DFT results

AsCuK$_2$ (Cmcm) by r2SCAN+rVV10 -> density 3.32 g/cm^3, energy above the convex hull of competing phases -27 meV/atom, E$_{coh}$ per atom 2.70 eV/atom
AgMnO$_2$ (C2/m), at a temperature of 300 K by r2SCAN+U -> median group velocity of heat-carrying phonons along the direction of highest thermal conductivity 3.3 km s⁻¹, median lifetime of heat-carrying phonons along the direction of highest thermal conductivity 8.6 ps